Calculated properties

## HfRh6Au2 (Immm)
PET-MAD-S 1.6 (machine-learned potential) results
unit cell volume: 271.7 Å³
number of atoms in the cell: 18
volume per atom: 15.09 Å³

## sodium lutetium fluoride (NaLuF4) (I41/a)
DFT-PBE results
conventional cell volume (24 atoms): 319.7 Å³

## SrCuSF (P4/nmm)
hybrid DFT (HSE06) results
unit cell volume: 136.6 Å³
number of formula units Z: 2

## Ag3TeI (Pc)
r2SCAN+rVV10 results
conventional cell volume: 260.8 Å³
number of formula units Z: 2

## Mo2Se3Te (P3m1)
MACE-MPA-0+D3(BJ) (machine-learned potential) results
volume of the unit cell: 128.1 Å³
number of atoms in the cell: 6
volume per atom: 21.34 Å³

## Mg-Pt-Cd compound MgPtCd (P63/mmc)
DFT (r2SCAN) results
cell volume V (Z = 2): 104.7 Å³

## Sc2Se2Te (Immm)
hybrid DFT (HSE06) results
volume of the unit cell (Z = 2): 269.8 Å³

## KNaEuNbO5 (P4/nmm)
DFT-PBEsol results
cell volume V: 262.3 Å³
number of formula units Z: 2
volume per atom: 14.57 Å³

## gallium aluminum phosphide (Ga3AlP4) (P-4m2)
PBEsol+D3 results
unit cell volume (8 atoms): 161.8 Å³

## AgOF (P-1)
DFT (r2SCAN) results
unit-cell volume (6 atoms): 89.82 Å³
volume per atom: 14.97 Å³

## zirconium zinc cadmium oxide (Zr4ZnCdO) (P-1)
DFT-PBEsol results
volume of the conventional unit cell (14 atoms): 251.6 Å³

## nickel lead tin oxide (Ni2PbSnO7) (Ima2)
PBE+U results
cell volume V: 510.8 Å³
number of formula units Z: 4

## Mg2STe (R3m)
DFT-PBEsol results
volume of the unit cell (hexagonal axes): 330.4 Å³
number of atoms in the cell: 12

## thulium manganese silicide (Tm3Mn4Si4) (Immm)
DFT-PBE results
volume of the unit cell: 362.1 Å³
number of formula units Z: 2

## Pt2Mo-type MoNi2 (Immm)
DFT (r2SCAN) results
volume of the conventional unit cell: 72.12 Å³
number of formula units Z: 2

## C15 Laves phase CeIr2
revPBE results
volume of the unit cell: 448.3 Å³
number of atoms in the cell: 24